DFT results

1. InAlP₂ (space group P-4m2, #115), antisite phosphorus on the indium sublattice: DFT-HSE06 emission FWHM at 300 K for electron capture in charge state +2 0.30 eV
2. N₀.₅₇₁₄Si₀.₄₂₈₆ glass, selenium-for-nitrogen substitution: DFT-HSE06 (remark: this method missed its lab check in oxides; a learned potential made the glass; only 2 of 6 sites gave a value) σ of the vertical level E − EV over sites, q = -1 → 0 0.57 eV
3. Ba3Fe2O5Br2 (space group I213): r2SCAN + SOC orbital moment μL of Fe for spins parallel to the a axis 0.013 Bohr magnetons
4. BaMg₄Ag₂Au (space group R-3m, #166): DFT-r2SCAN volume 24.5 Å3/atom
5. Li₂CaTa₂O₇ (space group Pnma, #62): DFT-r2SCAN n(Ta 5d) per atom summed over filled states 2.4, barycentre of the filled part of the Ta 5d band referenced to the valence band edge Ev -3.50 eV, n(O 2p) per atom summed over filled states 5.0, barycentre of the filled part of the O 2p band referenced to the valence band edge Ev -2.01 eV
6. RbPdHBr₆ (space group P-1, #2): r2SCAN+rVV10 dNN(H–Br) 1.71 angstrom, dNN(Pd–Br) 2.48 angstrom, dNN(Rb–Br) 3.55 angstrom
7. BaNi(SeO₃)₂ (space group C2/c, #15): r2SCAN+U energy above the convex hull 68 meV/atom, crystallographic density Dx 4.65 g/cm³
8. Ag2SiS3 (space group Cc), holes: HSE06 + SOC peak thermoelectric power factor per relaxation time at 300 K 21 ×10¹⁰ W/(m K² s), peak thermoelectric power factor per relaxation time at 600 K 28 ×10¹⁰ W/(m K² s), peak thermoelectric power factor per relaxation time at 900 K 30 ×10¹⁰ W/(m K² s)